Formula & Symmetry & Method & Remark & Result \\
\hline
PdBa$_{2}$AsH & P2$_{1}$/m, No. 11 & r²SCAN+rVV10 & - & volume of the unit cell (Z = 2) 259.7 Å³; volume per atom 25.97 Å³ \\
SiS2F12 & P-3 & r²SCAN+rVV10 & - & volume of the unit cell (Z = 1) 202.3 Å³ \\
K2Cu2STe & Amm2 & SCAN & - & volume of the unit cell 370.4 Å³; number of formula units Z 2 \\
W$_{2}$Ti$_{3}$ & R$\bar{3}$m, No. 166 & r²SCAN & - & volume of the unit cell (hexagonal axes, 15 atoms) 245.4 Å³ \\
IrPtGeSi & Pm, No. 6 & GGA-PBEsol & - & volume of the unit cell 121.0 Å³; number of formula units Z 2 \\
Al$_{5}$InN$_{3}$P$_{3}$ & P3m1, No. 156 & GGA-PBEsol & - & volume of the unit cell 187.7 Å³; number of formula units Z 1 \\
AlInS$_{2}$ & Cm, No. 8 & r²SCAN & - & volume of the unit cell 397.3 Å³; number of formula units Z 4 \\
CuB2PS6 & C2 & HSEsol & - & volume of the unit cell (20 atoms) 323.2 Å³ \\
PbGe$_{3}$ & Cmcm, No. 63 & GGA-PBE & - & volume of the unit cell 455.0 Å³; number of atoms in the cell 16 \\
CuGe$_{3}$ & Cmmm, No. 65 & r²SCAN & - & volume of the unit cell (Z = 16) 1260 Å³ \\
NbCaB$_{4}$ & P6/mmm, No. 191 & AM05 & - & volume of the unit cell 61.76 Å³; number of atoms in the cell 6 \\
ZnMgTe$_{2}$ & Pmc2$_{1}$, No. 26 & rMS-RPBEl & doubtful: the cell isn't fully relaxed & volume of the unit cell (8 atoms) 255.2 Å³ \\